Simulation summary

| compound | space group | functional | result |
|---|---|---|---|
| Al1 N1 | P4<sub>2</sub>/mnm, #136 | HSE06 | unit-cell volume (Z = 4) 86.35 Å³; volume per atom 10.79 Å³ |
| phoenicochroite (Pb<sub>2</sub>CrO<sub>5</sub>) | - | r²SCAN+rVV10 | volume of the conventional unit cell 503.4 Å³; number of formula units Z 4; volume per atom 15.73 Å³ |
| Al8 S3 Se3 Te2 | Cm, #8 | PET-OMat-S+D3(BJ) (machine-learned potential) | volume of the conventional unit cell 794.6 Å³; number of formula units Z 2 |
| Rb2KNiBr6 | P21/c | r²SCAN+U+rVV10 | unit cell volume 652.0 Å³; number of atoms in the cell 20 |
| Ga1 Sc3 | Pm-3m, #221 | r²SCAN | unit-cell volume (4 atoms) 84.01 Å³ |
| CoPt4Ni3 | I4/mmm | PBEsol | cell volume V 205.9 Å³; number of formula units Z 2 |
| B2 Ca1 Ge1 O6 | R-3, #148 | r²SCAN | volume of the unit cell (hexagonal axes) 300.0 Å³; number of formula units Z 3; volume per atom 10.00 Å³ |
| Cu1 F2 Sn2 Te2 | P-4m2, #115 | r²SCAN | volume of the conventional unit cell (Z = 1) 152.0 Å³ |
| Al1 Cu1 S4 Zn2 | I-42m, #121 | r²SCAN | volume of the unit cell (Z = 2) 303.4 Å³; volume per atom 18.96 Å³ |
| Rh1 Sr2 Zn1 | R3m, #160 | r²SCAN+D3(BJ) | cell volume V (hexagonal axes) 379.8 Å³; number of atoms in the cell 12 |
| Ba2 O6 Ru1 Ta1 | P4/mmm, #123 | PET-OMat-S (machine-learned potential) | volume of the conventional unit cell 137.7 Å³; number of atoms in the cell 10 |
| RbInO2 | R-3m | r²SCAN+rVV10 | conventional cell volume (hexagonal axes, 12 atoms) 184.0 Å³ |
| Cd2 I1 P1 | Pmc2<sub>1</sub>, #26 | r²SCAN | cell volume (8 atoms) 255.3 Å³ |
| As4S6 | Fd-3m | r²SCAN+rVV10 | volume of the conventional unit cell (Z = 8) 2555 Å³ |
| B2 CaCd | - | r²SCAN+rVV10 | unit cell volume 54.52 Å³; number of atoms in the cell 2 |
| Pb1 W3 | Pm-3n, #223 | PBEsol | unit cell volume 136.6 Å³; number of formula units Z 2 |
| Ga2 Y1 | P6/mmm, #191 | PBEsol | conventional cell volume (Z = 1) 60.59 Å³; volume per atom 20.20 Å³ |
| Pd4CuGaP | P4/mmm | r²SCAN+D3(BJ) | unit cell volume (Z = 1) 98.81 Å³; volume per atom 14.12 Å³ |
| Au1 La1 | Pnma, #62 | r²SCANh | unit cell volume 221.4 Å³; number of atoms in the cell 8 |
| Rb3 S2 Se2 Ta1 | Fmm2, #42 | PET-OMAD-S (machine-learned potential) | volume of the conventional unit cell 1073 Å³; number of atoms in the cell 32; volume per atom 33.54 Å³ |
| Al2 C4 Ti2 W1 | P6<sub>3</sub>/mmc, #194 | r²SCAN | unit cell volume 194.9 Å³; number of formula units Z 2 |
| In5P4As | R-3m | PBEsol | unit-cell volume (hexagonal axes, 30 atoms) 622.9 Å³; volume per atom 20.76 Å³ |
| AgP3O8 | C2/m | r²SCAN | volume of the unit cell 284.9 Å³; number of formula units Z 2 |
| Ni1 Si2 Sr1 | Cmcm, #63 | r²SCAN | unit cell volume 292.0 Å³; number of formula units Z 4; volume per atom 18.25 Å³ |